DFT results

Within r2SCAN, K3NaCr2O8 (C2/c) is found to have a vibrational free energy at 50 K of 63 meV per atom, a vibrational free energy at 100 K of 60 meV per atom, a vibrational free energy at 200 K of 45 meV per atom, a vibrational free energy at 298 K of 21 meV per atom, a vibrational free energy at 600 K of -87 meV per atom and a vibrational free energy at 1000 K of -284 meV per atom.
Cs2MnF5 (P4/mmm, no. 123) was studied in r2SCAN+U, where its vibrational free energy at 50 K equals 39 meV per atom, its vibrational free energy at 100 K equals 34 meV per atom, its vibrational free energy at 200 K equals 13 meV per atom, its vibrational free energy at 298 K equals -17 meV per atom, its vibrational free energy at 600 K equals -150 meV per atom and its vibrational free energy at 1000 K equals -385 meV per atom.